DFT results

With r²SCAN+rVV10, we obtain for PdAuTl3 in P3m1 a cell volume V of 116.1 Å³ and a number of formula units Z of 1.
With GGA-PBEsol, we obtain for Mg4CrSTe4 in I-4, No. 82 a unit cell volume of 595.7 Å³ and a number of atoms in the cell of 20.
Calculations on SrErInCl6 in P-31c, No. 163 with r²SCAN+rVV10 yield a volume of the unit cell (18 atoms) of 572.4 Å³.
With WC, we obtain for Sc6Al2NO in Fm-3m a volume of the unit cell of 660.7 Å³ and a number of atoms in the cell of 40.
With r²SCAN, we obtain for Al5Si in Cm, No. 8 a conventional cell volume (12 atoms) of 187.3 Å³ and a volume per atom of 15.61 Å³.
Calculations on Ta5Ni13Pd2 in Pmmn, No. 59 with r²SCAN yield a cell volume V of 498.4 Å³ and a number of atoms in the cell of 40.
Calculations on Cd2ThS4 in Cmmm, No. 65 with GGA-PBEsol yield a unit cell volume (14 atoms) of 327.5 Å³.
With BEEF-vdW, we obtain for TaNb2Mo2Rh in I4mm, No. 107 a volume of the unit cell (Z = 4) of 401.8 Å³ and a volume per atom of 16.74 Å³.